Simulation summary

compound	symmetry	method	result
AsTaO4	Pnna	SevenNet-0 (machine-learned potential)	volume of the unit cell 331.9 Å³; number of formula units Z 4; volume per atom 13.83 Å³
cryolite-type Na₃TiF₆	-	DFT (r2SCAN)	volume of the unit cell (Z = 2) 251.4 Å³; volume per atom 12.57 Å³
Cu1 F8 Mn2 Na1	P1̄	DFT (r2SCAN)	volume of the unit cell (12 atoms) 148.1 Å³; volume per atom 12.34 Å³
Ge7 Si3	R3m	GFN1-xTB (tight binding)	volume of the unit cell (hexagonal axes) 708.6 Å³; number of formula units Z 3; volume per atom 23.62 Å³
Mg4 N8 Si2 Sn1 Zr1	P1	DFT-PBE	volume of the unit cell 198.6 Å³; number of atoms in the cell 16; volume per atom 12.42 Å³
Au1 Br1 Cs3	Ama2	rev-vdW-DF2	volume of the unit cell 1162 Å³; number of formula units Z 4
Au2 Ba1	P6/mmm	DFT-PBE	volume of the unit cell 87.36 Å³; number of atoms in the cell 3; volume per atom 29.12 Å³
O7 Sc2 Ti2	Fd3̄m	DFT-PBEsol	volume of the unit cell (88 atoms) 932.4 Å³; volume per atom 10.60 Å³
Hf1 S6 Sn1 Ta1	Cm	r²SCAN+rVV10	volume of the unit cell 394.5 Å³; number of formula units Z 2; volume per atom 21.92 Å³
FeNiSi4	R-3m	PET-OMat-S (machine-learned potential)	volume of the unit cell (hexagonal axes, 18 atoms) 235.1 Å³; volume per atom 13.06 Å³
Cs4 Ir1 O4	I4/m	r²SCAN+rVV10	volume of the unit cell 428.6 Å³; number of atoms in the cell 18
K2 Pd1 Pt1	Pmma	optB86b-vdW	volume of the unit cell 246.6 Å³; number of atoms in the cell 8
VSbRh6	P4/mmm	DFT-PBEsol	volume of the unit cell 113.4 Å³; number of atoms in the cell 8; volume per atom 14.18 Å³
Cs2 Li1 O4 V1	F4̄3m	DFT (r2SCAN)	volume of the unit cell 584.0 Å³; number of formula units Z 4
Co1 Sn8	P6̄2m	r²SCAN+rVV10	volume of the unit cell (Z = 1) 222.7 Å³; volume per atom 24.74 Å³
Co2 Ni3 Pd2	Cm	DFT (r2SCAN)	volume of the unit cell (Z = 2) 168.1 Å³
Ge1 Hf1 O8 Si1 Zr1	Pm	MACE-MPA-0 (machine-learned potential)	volume of the unit cell 136.5 Å³; number of atoms in the cell 12; volume per atom 11.37 Å³
Ca5 Se4 Te1	Immm	rev-vdW-DF2	volume of the unit cell 540.3 Å³; number of atoms in the cell 20; volume per atom 27.02 Å³
Sn3 Y5	P6₃/mcm	DFT (r2SCAN)	volume of the unit cell 458.1 Å³; number of formula units Z 2
Hf3 Si8 Ti5	Pm	WC	volume of the unit cell (16 atoms) 248.4 Å³
Hf3 N7 Ti4	R3̄m	PET-MAD-S 1.6 (machine-learned potential)	volume of the unit cell (hexagonal axes) 438.7 Å³; number of atoms in the cell 42; volume per atom 10.44 Å³
Ba1 S3 Sn1	R3̄c	r²SCANh+SOC	volume of the unit cell (hexagonal axes) 754.8 Å³; number of formula units Z 6
O1 Rb1	P6̄2m	DFT (LDA)	volume of the unit cell (12 atoms) 229.6 Å³
Al4 Co3 Rh1	Im3̄m	PET-OMAD-S (machine-learned potential)	volume of the unit cell 188.5 Å³; number of atoms in the cell 16; volume per atom 11.78 Å³
K2 Te2 Zn1	Ibam	PET-OMAD-S (machine-learned potential)	volume of the unit cell (20 atoms) 693.0 Å³
S3 Y2	R3̄	DFT (r2SCAN)	volume of the unit cell (hexagonal axes) 795.0 Å³; number of formula units Z 6
Bi3 Co1 Mn1	Cmmm	PET-OMat-S (machine-learned potential)	volume of the unit cell 486.0 Å³; number of formula units Z 4
Co3 Fe3 Pt2	Fmmm	N12	volume of the unit cell (Z = 4) 385.9 Å³
Mg2GaSbN4	Pmn21	PET-MAD-S 1.6 (machine-learned potential)	volume of the unit cell (Z = 2) 207.0 Å³; volume per atom 12.94 Å³
Cs4 Se1 Te1	P4/mmm	r²SCAN+rVV10	volume of the unit cell 320.5 Å³; number of formula units Z 1; volume per atom 53.42 Å³
Ga1 Gd1 O3	R3̄c	MACE-MPA-0 (machine-learned potential)	volume of the unit cell (hexagonal axes) 344.6 Å³; number of atoms in the cell 30; volume per atom 11.49 Å³
Cd1 Se2 Zn1	P4̄m2	DFT-PBEsol	volume of the unit cell 100.7 Å³; number of formula units Z 1